LDA predicts that MoZrSe4 in P-6m2, no. 187 has a unit cell volume of 127.3 Å³ and a number of atoms in the cell of 6.

SevenNet-l3i5 (machine-learned potential) predicts that Ta2NbPN2 in Pm, no. 6 has a unit cell volume of 80.23 Å³ and a number of formula units Z of 1.

MACE-MPA-0 (machine-learned potential) gives ZnTe in P6_3mc, no. 186 a unit cell volume (8 atoms) of 239.1 Å³.

r2SCAN predicts that Bi in P4/nmm (remark: doubtful) has a cell volume V of 68.79 Å³ and a number of atoms in the cell of 2.

r2SCAN gives SrYAuS3 in P2_1/m, no. 11 a cell volume (12 atoms) of 282.8 Å³.

mBEEF predicts that TiVPt6 in P4/mmm has a unit cell volume (8 atoms) of 115.5 Å³.

PBE predicts that Y2Rh2Sn in P4/mbm, no. 127 has a volume of the unit cell (10 atoms) of 213.2 Å³.

PET-OMat-S (machine-learned potential) gives CePtSi in I4_1md, no. 109 a volume of the unit cell of 250.9 Å³ and a number of atoms in the cell of 12.